DFT results

## InGaO3 II
MACE-MPA-0 (machine-learned potential) results
volume of the conventional unit cell (10 atoms): 120.1 Å³